crystal; symmetry; method; result; experiment
Tb3Ru4Al12; P63/mmc; DFT-r2SCAN; "E_hull 0.0 meV/atom; N(EF) 0.38 per eV per atom; bare electronic specific heat coefficient γ 17.1 mJ/(mol K²); density ρ 6.30 g/cm3; μ_net without 4f moments 0.76 μB per formula unit"; -
Be; Im-3m, no. 229; DFT-r2SCAN; "E_hull 99 meV/atom; crystal binding energy relative to isolated atoms 3.70 eV per atom; N(EF) 0.11 per eV per atom; bare electronic specific heat coefficient γ 0.27 mJ/(mol K²); density ρ 1.92 g/cm3"; "density 1.806 g/cm³ (bcc, 1523 K); Be (hcp, P63/mmc): cohesive energy 3.32 eV per atom; Be (hex, P63/mmc): Sommerfeld coefficient 0.17 mJ/(mol K²)"
Sc2CuAg3; P4mm; DFT-r2SCAN; "E_hull 20 meV/atom; crystal binding energy relative to isolated atoms 3.69 eV per atom; N(EF) 0.35 per eV per atom; bare electronic specific heat coefficient γ 5.04 mJ/(mol K²); density ρ 7.48 g/cm3"; -
Cs2SrInSb2; Ibam; r2SCAN+rVV10; "E_hull 87 meV/atom; crystal binding energy relative to isolated atoms 2.66 eV per atom; N(EF) 0.28 per eV per atom; bare electronic specific heat coefficient γ 3.90 mJ/(mol K²); density ρ 4.65 g/cm3; formation enthalpy with spin-orbit coupling -0.705 eV per atom"; -
Ti2Ni9Sb; P4/mmm, no. 123; DFT-r2SCAN; "E_hull 19 meV/atom; crystal binding energy relative to isolated atoms 4.82 eV per atom; N(EF) 0.38 per eV per atom; bare electronic specific heat coefficient γ 10.7 mJ/(mol K²); density ρ 8.75 g/cm3; formation enthalpy with spin-orbit coupling -0.332 eV per atom"; -
EuAu2GaAl; P4/nmm, no. 129; DFT-r2SCAN; "E_hull 0.0 meV/atom; crystal binding energy relative to isolated atoms 3.80 eV per atom; N(EF) 0.63 per eV per atom; bare electronic specific heat coefficient γ 7.45 mJ/(mol K²); density ρ 10.35 g/cm3; formation enthalpy with spin-orbit coupling -0.736 eV per atom"; -
Zr2Ti4Zn3C3; C2/c, no. 15; DFT-r2SCAN; "E_hull 2 meV/atom; crystal binding energy relative to isolated atoms 5.48 eV per atom; N(EF) 0.50 per eV per atom; bare electronic specific heat coefficient γ 14.3 mJ/(mol K²); density ρ 5.89 g/cm3"; -
Sr6GaSi2; Immm; DFT-r2SCAN; "E_hull 79 meV/atom; crystal binding energy relative to isolated atoms 2.89 eV per atom; N(EF) 0.65 per eV per atom; bare electronic specific heat coefficient γ 13.77 mJ/(mol K²); density ρ 3.36 g/cm3"; -
Ti6C3P; P2_1/m, no. 11; DFT-r2SCAN; "E_hull 103 meV/atom; crystal binding energy relative to isolated atoms 6.36 eV per atom; N(EF) 0.41 per eV per atom; bare electronic specific heat coefficient γ 9.7 mJ/(mol K²); density ρ 4.73 g/cm3"; -
Sc2MgZr5; Amm2, no. 38; DFT-r2SCAN; "E_hull 83 meV/atom; crystal binding energy relative to isolated atoms 4.72 eV per atom; N(EF) 1.22 per eV per atom; bare electronic specific heat coefficient γ 22.88 mJ/(mol K²); density ρ 5.05 g/cm3"; -
Y2Rh2In3; C2/m, no. 12; DFT-r2SCAN; "E_hull 24 meV/atom; crystal binding energy relative to isolated atoms 4.51 eV per atom; N(EF) 0.47 per eV per atom; bare electronic specific heat coefficient γ 7.70 mJ/(mol K²); density ρ 8.01 g/cm3"; -
Ru2AuZn9; P4/mmm, no. 123; DFT-r2SCAN; "E_hull 30 meV/atom; crystal binding energy relative to isolated atoms 2.59 eV per atom; N(EF) 0.34 per eV per atom; bare electronic specific heat coefficient γ 9.6 mJ/(mol K²); density ρ 9.82 g/cm3; formation enthalpy with spin-orbit coupling -0.150 eV per atom"; -
YScRh; P2_1/m, no. 11; DFT-r2SCAN; "E_hull 74 meV/atom; crystal binding energy relative to isolated atoms 5.18 eV per atom; N(EF) 1.05 per eV per atom; bare electronic specific heat coefficient γ 7.38 mJ/(mol K²); density ρ 5.80 g/cm3"; -
SrMg2IrZn; P4/mmm, no. 123; DFT-r2SCAN; "E_hull 68 meV/atom; crystal binding energy relative to isolated atoms 3.03 eV per atom; N(EF) 0.42 per eV per atom; bare electronic specific heat coefficient γ 4.95 mJ/(mol K²); density ρ 5.36 g/cm3; formation enthalpy with spin-orbit coupling -0.257 eV per atom"; -
BaCaAu2; P4/mmm, no. 123; DFT-r2SCAN; "E_hull 45 meV/atom; crystal binding energy relative to isolated atoms 3.52 eV per atom; N(EF) 0.65 per eV per atom; bare electronic specific heat coefficient γ 6.12 mJ/(mol K²); density ρ 8.65 g/cm3; formation enthalpy with spin-orbit coupling -0.772 eV per atom"; -
MoNi3Zn2; P4/mmm, no. 123; DFT-r2SCAN; "E_hull 17 meV/atom; crystal binding energy relative to isolated atoms 3.92 eV per atom; N(EF) 0.54 per eV per atom; bare electronic specific heat coefficient γ 7.68 mJ/(mol K²); density ρ 9.29 g/cm3"; -